Simulation summary

## rhombohedral intermetallic Zr2NiAl3 in R-3m, #166
r²SCAN results
logarithmic derivative of the magnetic moment with respect to volume: 1.22
bulk modulus: 131 GPa

## tetragonal silver mercury aluminum telluride AgHg2AlTe4 in I-42m, #121, at 1.5 GPa
HSE results
relative volume variation: -3.191 %

## CrWF6 in R-3, at 600 K
r²SCAN+U results
phonon frequency below which 50% of the heat is carried: 53 cm-1
phonon frequency below which 90% of the heat is carried: 141 cm-1

## tetragonal lanthanum iron silicide LaFeSi in P4/nmm, #129
r²SCAN results
ω_p: 2.08 eV
v_F,rms: 2.12 ×10⁵ m/s
λ × ρ_0: 27.0 ×10⁻¹⁶ Ω m²
lowest plasma frequency ω_p: 1.87 eV
maximum Drude plasma frequency: 2.45 eV
figure of merit ρλ along the optimal transport axis: 19.8 ×10⁻¹⁶ Ω m²